Simulation summary

According to r2SCAN+rVV10, C<sub>5</sub>H<sub>6</sub>BrNO<sub>4</sub>S (P2<sub>1</sub>/c) has a mean electron mass of 12.00 m_e. At the GLLB-SC level, Be<sub>2</sub>Cd<sub>3</sub>S<sub>5</sub> (Imm2) shows a calculated band gap of 3.30 eV. According to DFT (r2SCAN), Nb<sub>10</sub>Ta (C2/m) (+1% equibiaxial strain in (001)) has a longest distance from Nb to its first shell of neighbours of 2.912 Å and a strain normal to the (001) plane of -1.494 %. According to r2SCAN+rVV10, Pb2ZrO5 (P21/c) has a volume of 14.2 Å³/atom. According to hybrid DFT (HSE06), Cu2MgI4 (I-42m) has a hole mass (harmonic mean over directions) of 0.702 m_e. At the GLLB-SC level, LN-type SnZnO<sub>3</sub> (+1.5% equibiaxial strain in (11-20)) shows a hole mass (harmonic mean over directions) of 2.184 m_e. At the DFT (r2SCAN) level, the O 1s photoelectron line of Nb<sub>4</sub>Ba<sub>5</sub>O<sub>15</sub> (P-3m1) (reference: IrO2, in space group 136) shows a binding energy from the valence band top of 527.58 eV, a binding energy shift of -2.42 eV, an initial state part of the shift of -3.64 eV and a screening part of the shift of 1.21 eV. According to DFT (r2SCAN), the (010) surface of BaAlH5 (Pmn21) has a surface semilocal electron affinity of 3.19 eV and a surface semilocal ionisation energy of 6.73 eV. According to DFT (r2SCAN), Pd<sub>6</sub>Fe<sub>2</sub>V (Fmmm) has a volume of 14.3 Å³/atom. At the DFT (r2SCAN) level, AlGaO<sub>3</sub> (R32) shows a density of 5.30 g/cm³, an energy above competing phases of 20 meV/atom and a cohesive energy of 5.67 eV/atom. At the hybrid DFT (HSE06) level, SnCdCuAgS<sub>4</sub> (I-4) shows a calculated band gap of 1.17 eV. According to DFT (PBEsol), CsInTe2 (I-4m2) (remark: without LO-TO splitting) has a top optical phonon of 180 cm-1. According to DFT (r2SCAN), Ce2N2H (P-3m1) has a plasma frequency of 0.59 eV, a rms Fermi velocity of 0.45 ×10⁵ m/s, a resistivity times mean free path of 74.9 ×10⁻¹⁶ Ω m², a lowest plasma frequency of 0.43 eV, a highest plasma frequency of 0.65 eV and a resistivity times mean free path along best axis of 65.3 ×10⁻¹⁶ Ω m². At the r2SCAN+rVV10 shifted to the HSE06 gap level, C<sub>3</sub>H<sub>4</sub>N<sub>4</sub> (P2<sub>1</sub>/c) shows an onset of direct absorption at 1 per μm of 3.64 eV, a calculated onset above band gap of 0.11 eV, an onset of direct absorption at 10 per μm of 3.99 eV, a direct absorption at 589 nm of 0.00 per μm and an efficiency of an ideal solar cell 0.5 μm thick by direct absorption of 0.8 %. At the hybrid DFT (HSE06) level, Zn<sub>4</sub>CdTe<sub>4</sub>S (I-4) shows a calculated smallest direct gap of 2.037 eV. At the DFT (PBEsol) level, Al<sub>4</sub>Cu<sub>5</sub> (I4/mmm) shows an energy of formation of -0.16 eV/atom. According to DFT (r2SCAN), ZnNi<sub>7</sub>Fe<sub>4</sub> (P-1) has a magnetisation of 1.39 T and a spin polarisation at Fermi level of -55 %. At the DFT (r2SCAN) level, Sc2BiP (R-3m) shows a plasma frequency of 3.11 eV, a rms Fermi velocity of 5.55 ×10⁵ m/s, a resistivity times mean free path of 28.9 ×10⁻¹⁶ Ω m², a lowest plasma frequency of 2.33 eV, a highest plasma frequency of 3.43 eV and a resistivity times mean free path along best axis of 24.7 ×10⁻¹⁶ Ω m². At the DFT (r2SCAN) level, a (201)-oriented CrTa<sub>2</sub>B<sub>2</sub> surface (P4/mbm) (B termination above Ta) shows a work function of 4.59 eV. At the r2SCAN with HSE06 band edges level, a Se-on-Zn antisite (Se<sub>Zn</sub>) in ordered Mg<sub>0.25</sub>Zn<sub>0.75</sub>Se (I-42m) (Wyckoff position 2b at (0, 0, 0.5), most favourable chemical potential limit for the defect) shows a formation energy with Fermi level in mid gap of 1.77 eV. According to r2SCAN + SOC, Ni4Zn (I4/m) has a spin magnetisation of 0.45 T. At the HSE06 + SOC level, a ZnS<sub>1−x</sub>Se<sub>x</sub> (x = 0.3125)/AlP heterostructure (substrate: Al<sub>0.8125</sub>Ga<sub>0.1875</sub>P(110)) (remark: this method failed a lab check: barrier for electrons) shows an electron barrier from the first layer into the second of -0.325 eV. At the r2SCAN+rVV10 level, Zn<sub>2</sub>AgNaBr<sub>6</sub> (C2/c) shows a mean Bader charge (Na) of 0.88 e, a mean Bader charge (Ag) of 0.54 e, a mean Bader charge (Zn) of 1.04 e and a mean Bader charge (Br) of -0.58 e. According to DFT (r2SCAN), AuSc<sub>4</sub>C<sub>2</sub>Sb (P-6m2) has a resistivity times mean free path along worst axis of 145 ×10⁻¹⁶ Ω m² and a spin polarisation of current of 1 %. According to r2SCAN+rVV10, K4Ba3Bi7O21 (R-3m) has a shear modulus of 78 GPa and a Young's modulus of 194 GPa. At the DFT (PBEsol) level, BaSrCdCl6 (Imm2) shows an energy of formation of -2.03 eV/atom. According to DFT (r2SCAN), Mg<sub>7</sub>Ca<sub>2</sub>Ba<sub>3</sub> (R-3m) has a states at the Fermi level of 0.99 per eV per atom. According to hybrid DFT (HSE06), a neutral Sb-site vacancy (V<sub>Sb</sub>) (5-fold site) in AuPd<sub>4</sub>Ba<sub>2</sub>Sb<sub>3</sub> (P-4m2) (periodic cell with 30 atoms) has a density of states within about 0.4 eV of the Fermi level of 0.347 states/eV per atom. According to DFT (PBEsol), Cu<sub>3</sub>Ti<sub>2</sub> (P4/nmm) (+3.6% biaxial (001) strain at constant perpendicular cell length) has a density of states within about 0.2 eV of the Fermi level of 0.504 states/eV per atom, a spin polarisation near the Fermi level of 0.81 %, a largest spin moment on one atom of 0.239 μB, an energy relative to the unstrained cell of 33.36 meV/atom and a mean in-plane stress, positive in tension of 10.22 GPa. According to DFT (r2SCAN), a (110)-oriented RhNi<sub>4</sub>Nb surface (F-43m) (a half layer of Ni termination above NbNi<sub>2</sub>Rh) has a work function of 4.38 eV. According to DFT (r2SCAN), Ag<sub>7</sub>Mg (Fm-3m) has a permittivity at 633 nm (ε1) of -17 and a permittivity at 633 nm (ε2) of 2.1. At the DFT (r2SCAN) level, Ga<sub>2</sub>Ca<sub>5</sub>Si (I4/mcm) shows a density of 2.71 g/cm³.